| crystal | symmetry | system | method | CIE 1976 colour parameter b* | C* | fraction of incident solar radiation absorbed by a flat surface [%] | visible light transmittance of a film 10 nm thick [%] | photon-energy span of the hyperbolic band [eV] | polarization contrast in reflectance at 350 nm [points] |
|---|---|---|---|---|---|---|---|---|---|
| V5SiB2 | I4/mcm | wavelength: 350, thickness: 10 | DFT (PBEsol) | 0.0 | 1 | 43 | 20 | 0.00 | 1 |